Simulation summary

- MnPd2Ag (P4/mmm, No. 123): r2SCAN energy above the ground-state hull 35 meV per atom, atomisation energy per atom 3.89 eV per atom, DOS at EF 0.27 per eV per atom, Sommerfeld constant without mass enhancement 2.52 mJ/(mol K²), volumetric mass density 10.09 g cm⁻³
- BaAl2Se4 (Cccm, No. 66): r2SCAN+rVV10 vibrational entropy at 50 K 37.1 J/(mol K), vibrational entropy at 100 K 95.9 J/(mol K), vibrational entropy at 200 K 184.8 J/(mol K), vibrational entropy at 298 K 246.4 J/(mol K), vibrational entropy at 600 K 363.3 J/(mol K), vibrational entropy at 1000 K 450.8 J/(mol K)
- SrCaMgSbP (Cmc21, No. 36): r2SCAN+rVV10 heat capacity at constant volume (50 K) 37.0 J/(mol K), heat capacity at constant volume (100 K) 78.5 J/(mol K), heat capacity at constant volume (200 K) 108.5 J/(mol K), heat capacity at constant volume (298 K) 117.0 J/(mol K), heat capacity at constant volume (600 K) 122.5 J/(mol K), heat capacity at constant volume (1000 K) 124.0 J/(mol K)
- La4Ce3AcN8 (R-3m): r2SCAN energy above the ground-state hull 28 meV per atom, atomisation energy per atom 5.88 eV per atom, DOS at EF 0.58 per eV per atom, Sommerfeld constant without mass enhancement 21.9 mJ/(mol K²), volumetric mass density 7.58 g cm⁻³, ΔEf with SOC -1.543 eV per atom
- MgHgZn2Se4 (I-42m): r2SCAN+rVV10 heat capacity at constant volume (50 K) 73.6 J/(mol K), heat capacity at constant volume (100 K) 134.4 J/(mol K), heat capacity at constant volume (200 K) 176.8 J/(mol K), heat capacity at constant volume (298 K) 188.8 J/(mol K), heat capacity at constant volume (600 K) 196.8 J/(mol K), heat capacity at constant volume (1000 K) 198.4 J/(mol K)
- La2ThRe2N6 (I4/mmm): r2SCAN energy above the ground-state hull 46 meV per atom, atomisation energy per atom 6.40 eV per atom, DOS at EF 0.24 per eV per atom, Sommerfeld constant without mass enhancement 6.2 mJ/(mol K²), volumetric mass density 10.43 g cm⁻³, ΔEf with SOC -1.156 eV per atom
- Sr2PdPt4Ga3 (P-4m2, No. 115): r2SCAN energy above the ground-state hull 70 meV per atom, atomisation energy per atom 4.74 eV per atom, DOS at EF 0.41 per eV per atom, Sommerfeld constant without mass enhancement 9.6 mJ/(mol K²), volumetric mass density 10.82 g cm⁻³, ΔEf with SOC -0.822 eV per atom
- Sr12MgZn6 (Im-3, No. 204): r2SCAN energy above the ground-state hull 21 meV per atom, atomisation energy per atom 1.80 eV per atom, DOS at EF 0.63 per eV per atom, Sommerfeld constant without mass enhancement 28.3 mJ/(mol K²), volumetric mass density 3.32 g cm⁻³
- Mg2Rh3Bi (P-3m1, No. 164): r2SCAN energy above the ground-state hull 25 meV per atom, atomisation energy per atom 4.10 eV per atom, DOS at EF 0.39 per eV per atom, Sommerfeld constant without mass enhancement 5.58 mJ/(mol K²), volumetric mass density 9.80 g cm⁻³, ΔEf with SOC -0.393 eV per atom
- Mg2NbRh2 (Cmmm, No. 65): r2SCAN energy above the ground-state hull 95 meV per atom, atomisation energy per atom 4.56 eV per atom, DOS at EF 0.59 per eV per atom, Sommerfeld constant without mass enhancement 6.90 mJ/(mol K²), volumetric mass density 6.58 g cm⁻³
- δ-TaNi3, -1% uniaxial strain parallel to [100]: PBEsol+DMFT Sommerfeld constant 6.564 mJ/(mol K²)
- YbZnSn (P63mc): r2SCAN energy above the ground-state hull 0.0 meV per atom, atomisation energy per atom 2.86 eV per atom, DOS at EF 0.30 per eV per atom, Sommerfeld constant without mass enhancement 2.10 mJ/(mol K²), volumetric mass density 8.69 g cm⁻³, ΔEf with SOC -0.606 eV per atom
- La2PN (P2/c, No. 13): r2SCAN vibrational entropy at 50 K 14.4 J/(mol K), vibrational entropy at 100 K 42.8 J/(mol K), vibrational entropy at 200 K 92.0 J/(mol K), vibrational entropy at 298 K 126.8 J/(mol K), vibrational entropy at 600 K 192.8 J/(mol K), vibrational entropy at 1000 K 243.2 J/(mol K)
- Sc10In3Te3 (P-62m): r2SCAN energy above the ground-state hull 35 meV per atom, atomisation energy per atom 4.14 eV per atom, DOS at EF 0.49 per eV per atom, Sommerfeld constant without mass enhancement 18.4 mJ/(mol K²), volumetric mass density 5.27 g cm⁻³, ΔEf with SOC -0.741 eV per atom
- W2VSi6 (Fmmm, No. 69): PBEsol+DMFT Sommerfeld constant 7.434 mJ/(mol K²)
- LaY2Co4Ga2 (C2/m, No. 12): PBEsol+DMFT Sommerfeld constant 37.224 mJ/(mol K²)